Simulation summary

When the AuIn4Sb(11-20) surface (No. 166) (t_film = 6.9 Å) is calculated with HSE12s, the calculated energy band gap is 0.0 eV.
When TiNiIrGa (No. 216) is calculated with HSE06, the calculated energy band gap is 1.1 eV.
We ran rev-vdW-DF2 on MgZn5CdO7 (No. 8) and found that its calculated energy band gap is 0.7 eV.
We ran HSE06 on Ca3GaAs3 (No. 64) and found that its calculated energy band gap is 1.0 eV.
We ran r2SCAN on Co3Pd (P63/mmc) (spins alternating (0001) planes) and found that its calculated energy band gap is 0.0 eV.
We ran PBEsol on TaNbCo (No. 69) and found that its calculated energy band gap is 0.0 eV.
When UAmO4 (R-3m) is calculated with r2SCAN+U, the calculated energy band gap is 0.6 eV.
When Cs12ScIr3F28 (No. 71) is calculated with r2SCAN, the calculated energy band gap is 0.0 eV.